cobalt thiophosphate (C2/m, #12); rev-vdW-DF2; net magnetic moment: 0.00 μB per atom
Zn2Hg2SeS3 (P1); HSE06; calculated band gap: 1.58 eV
Cu2P (100) (P4/nmm, #129), 10.9 Å film; r2SCAN; density of states within about 0.2 eV of the Fermi level: 0.346 states/eV per atom
vanadium trifluoride oxide (P2_1/c, #14); r2SCAN+rVV10; vibrational free energy (50 K): 68 meV/atom; vibrational free energy (100 K): 65 meV/atom; vibrational free energy (200 K): 54 meV/atom; vibrational free energy (298 K): 34 meV/atom; vibrational free energy (600 K): -61 meV/atom; vibrational free energy (1000 K): -242 meV/atom
NaSr2OsO6 (P2_1/c, #14); HSE06; calculated least direct gap: 1.20 eV
YAgTe2 (P-421m); r2SCAN+rVV10 shifted to the HSE06 gap; refractive index at 589 nm (across c): 3.74; refractive index at 589 nm (along c): 3.66
Sc2O2Se (P6_3/mmc, #194); r2SCAN + SOC; undoped conductivity over relaxation time (900 K): 0.0017 ×10¹⁸ per Ω m s
PtSeTe/PtTeS heterobilayer; HSE06 with r2SCAN's spin-orbit shift (remark: unreliable, as it has next to no gap); calculated lower sheet's gap: 1.23 eV; calculated upper sheet's gap: 1.13 eV
CaLaZn2Si2 (P-3m1, #164); r2SCAN; mean Bader basin volume (Ca): 14.6 Å³; mean Bader basin volume (La): 22.9 Å³; mean Bader basin volume (Zn): 19.5 Å³; mean Bader basin volume (Si): 27.3 Å³
BeSnSb2 (I-42d, #122); r2SCAN+rVV10; shear modulus: 34.7 GPa; Young's modulus: 85.6 GPa; Poisson ratio: 0.23; density: 5.54 g/cm³; hydrostatic bulk modulus: 53.8 GPa; universal anisotropy index: 0.37
C18H15BrO3 (P21); HSE06; calculated band gap: 3.76 eV
Ca2GdTaO6 (Pc, #7); r2SCAN; electrons per atom (filled shells, Gd 5d): 1.2; band centre from the valence band top (filled shells, Gd 5d): -2.25 eV; electrons per atom (filled shells, Gd 4f): 7.1; band centre from the valence band top (filled shells, Gd 4f): -2.20 eV; electrons per atom (filled shells, Ta 5d): 2.3; band centre from the valence band top (filled shells, Ta 5d): -3.21 eV
PbGe2Si5 (I-42m, #121); AM05; bulk modulus: 73 GPa
SrCuInS3 (Cmcm, #63), -1.5% uniaxial strain along [001]; r2SCAN; calculated smallest direct gap: 0.838 eV
Y3Co2Ge7 (Cmmm); r2SCAN; permittivity at 633 nm (ε1): 3.9; permittivity at 633 nm (ε2): 24
CPONCl2 (P2_1/c, #14); r2SCAN+rVV10; mean Bader charge (C): 2.16 e; mean Bader charge (P): 1.85 e; mean Bader charge (O): -1.20 e; mean Bader charge (N): -1.73 e; mean Bader charge (Cl): -0.55 e
MgZn5Se2Te4 (P3m1, #156), -1.2% biaxial strain in the (0001) plane; r2SCAN; mean electron effective mass: 0.15 electron masses
SrCo2O4 (P21/m); r2SCAN+U (remark: without LO-TO splitting); highest zone-center phonon frequency: 643 cm⁻¹
Mg4CuGa (001) (C2/c, #15), 7.2 Å film; HSE06; density of states within about 0.2 eV of the Fermi level: 0.358 states/eV per atom
Bi5SbSe2Te7 (Cm, #8), two-dimensional (2D) nanosheet, 1 layer; HSE06+D3; surface ionization energy: 5.57 eV
Sr2Sn (Pnma, #62), Li interstitial (Li_i), in the growth that favours it most; r2SCAN with HSE06 band edges; formation energy with Fermi level at valence band top (charge +1): 0.20 eV; formation energy with Fermi level at valence band top (charge 0): 0.79 eV
Sr2RhTiO6 (C2/m, #12); r2SCAN; magnon bandwidth: 250 meV
Mg2ZnN2 (C2/m), (100) surface, 4.6 Å film; MACE-MPA-0 (machine-learned potential); surface energy: 1.63 J/m²
V3Fe4Ga (Pmmm, #47); rVV10; lowest optical phonon at the zone centre (negative if imaginary): 118.3 cm⁻¹
PtCuAl6 (P4/mmm, #123); PBEsol; bulk modulus: 118 GPa
Na2PuCdSb2 (Pmc2_1, #26); r2SCAN+rVV10; states at the Fermi level per eV per atom of its element (Pu 6d): 0.13; states at the Fermi level per eV per atom of its element (Pu 5f): 1.43; states at the Fermi level per eV per atom of its element (Cd 4d): 0.002; states at the Fermi level per eV per atom of its element (Sb 5s): 0.005; states at the Fermi level per eV per atom of its element (Sb 5p): 0.070
Ta3W2Rh (P4/mmm); r2SCAN; shear modulus: 74.8 GPa; Young's modulus: 204 GPa; Poisson ratio: 0.37; density: 16.9 g/cm³; hydrostatic bulk modulus: 256 GPa; universal anisotropy index: 0.32
amorphous Si81Li12B7 oxide; r2SCAN+rVV10 (remark: a learned potential made the glass); electronic dielectric constant: 2.18; static dielectric constant: 4.56
La2NiIr3Sb4 (P-4m2, #115); r2SCAN; volume: 21.7 Å³ per atom
Tl2Pb2TeO6 (C2/m, #12); r2SCAN shifted to the HSE06 gap; refractive index at long wavelengths: 2.28; electronic permittivity: 5.21; refractive index at 589 nm: 2.43; birefringence at long wavelengths: 0.076; birefringence at 589 nm: 0.081; onset of direct absorption at 1 per μm: 3.15 eV
Ac2SiCl2 (P-3m1); r2SCAN+rVV10; bulk over shear modulus: 1.96; longitudinal sound speed: 3.82 km/s; transverse sound speed: 2.11 km/s; mean sound speed: 2.35 km/s; Debye temperature: 222 K; minimum lattice thermal conductivity: 0.45 W/(m K)
CaPdAs2 (001) (Cmcm, #63), 6.9 Å film; PET-OMat-S (machine-learned potential); surface energy: 0.51 J/m²